Pm-3m TiTc(110) on Fm-3m CaS(100) / r2SCAN+rVV10 (remark: this method failed a lab check: work of separation) / work of interfacial separation 1.30 J/m²
Na3Hg2 [P4_2/mnm, tetragonal] / r²SCAN / bare plasma frequency ωpl 3.93 eV / Fermi-surface rms average of vF 6.51 ×10⁵ m/s / ρ·λ 22.0 ×10⁻¹⁶ Ω m² / min. plasma freq. 3.26 eV / maximum plasma frequency 5.00 eV / ρ0λ along the best axis 14.2 ×10⁻¹⁶ Ω m²
Ti2SiGeO8 [I-4m2, tetragonal] / HSE / E_f -2.64 eV atom⁻¹
PdCu2Ga [P4/mmm, tetragonal] / BLYP / electronic density of states near the Fermi level (within about 0.2 eV) 0.434 states/eV per atom / avg. Fermi velocity vF 6.566 10⁵ m/s
Na2CrTi2S6 [C2/m] / r²SCAN / μ_Cr 2.73 Bohr magnetons / μ_Ti 0.43 Bohr magnetons
Fe3Co [Cmmm] / r²SCAN / 1D u_rms(Fe) at 0 K 0.038 Å / 1D u_rms(Co) at 0 K 0.037 Å
ErCoSi2 [Cmcm, orthorhombic] / r²SCAN / phonon energy at 50% accumulation of the 77 K electrical resistivity 13 meV
FeNiSe4 [P2_1/c, monoclinic], (010) facet, 11.6 Å thick film / HSE (remark: doubtful: the run may have ended in a false, metastable or unconverged electronic or spin state) / surface electron affinity 4.32 eV
ScSe2 [C2/m, monoclinic] / r²SCAN / centroid of the Sc-projected phonon DOS 194 cm^-1 / centroid of the Se-projected phonon DOS 138 cm^-1
cubic Cu3B7O13Cl boracite / r2SCAN and HSE06 (remark: has imaginary modes) / optical dielectric constant 3.28 / refraction index 1.81 / linear birefringence 0.000 / electronic zero-frequency reflectivity R(0) 0.083 / clamped-ion polarisability 21.9 Å³ per formula unit / highest polar longitudinal optical phonon frequency 1284 cm^-1
MnGeSe3 [P2_1/m, monoclinic], evaluated at temperature T = 300 K / r2SCAN+rVV10 / third-order anharmonic force in classically sampled thermal configurations as a percent of the harmonic force 22 / percentage share of four-phonon interactions in the scattering of heat-conducting phonons 10 / percentage contribution of tunneling to thermal conductivity 6
LiHF2 [R-3m] / r²SCAN / convex hull distance ΔE_hull 0.0 meV atom⁻¹ / crystal binding energy relative to isolated atoms 3.88 eV atom⁻¹ / mass density 2.30 g/cc [expt.: density = 2.22 g/cm³]
Mg2AlGe2P5 [I-4, tetragonal] / the study of doping limits (r2SCAN, against HSE06's band edges) / n-type pinning energy below the CBM 0.78 eV / Fermi-level limit for hole doping, measured upward from the top of the valence band 0.92 eV / lower of the n-type and p-type doping limits 0.78 eV
LuCuSn [P6_3mc, hexagonal], negative charge carriers (e⁻) / HSE06 + spin-orbit coupling / S at carrier concentration 1e+18 cm⁻³ and T = 300 K -9 μV K⁻¹ / S at carrier concentration 1e+19 cm⁻³ and T = 300 K -9 μV K⁻¹ / S at carrier concentration 1e+20 cm⁻³ and T = 300 K -9 μV K⁻¹ / S at carrier concentration 1e+21 cm⁻³ and T = 300 K -8 μV K⁻¹
NaCl-type ytterbium monosulfide / HSE06+D3 / elastic tensor component C33 173 GPa / elastic tensor component C44 37.0 GPa / elastic tensor component C66 37.0 GPa
W2NiB2 [Immm, orthorhombic], negative charge carriers (e⁻) / HSE06 + spin-orbit coupling / maximum PF/τ at 300 K 17 ×10¹⁰ W/(m K² s) / maximum PF/τ at 600 K 28 ×10¹⁰ W/(m K² s) / maximum PF/τ at 900 K 24 ×10¹⁰ W/(m K² s)